| compound | space group | theory | result |
|---|---|---|---|
| BaAg2TlSe4 | I-42m | HSE06 | cell volume V (16 atoms) 446.6 Å³; volume per atom 27.92 Å³ |
| trigonal CaF6MgNi | P-31c | r2SCAN+U | cell volume V (18 atoms) 226.4 Å³ |
| B2AsN | P-4m2 | B3PW91 | cell volume V 37.97 Å³; number of formula units Z 1 |
| InBSb2 | P3m1 | PET-OMat-S (machine-learned potential) | cell volume V (Z = 1) 103.6 Å³ |